AlTaO4 (aluminum tantalate) [Pbcn] by hybrid DFT (HSE06) => computed electronic band gap 5.02 eV